CaZn2Ge2 [I4/mmm], (114) surface by r2SCAN → specific surface energy 0.64 J/m2
IrGeP [Pmn2_1], (110) surface plane by r2SCAN → specific surface energy 1.39 J/m2
KSrBP2O8 [Cc], (021) surface plane by r2SCAN (remark: perhaps lowered by a distortion) → specific surface energy 0.72 J/m2
KBa7Bi3Te3 [R3], (3-2-12) surface plane by r2SCAN+rVV10 (remark: may be polar) → specific surface energy 0.59 J/m2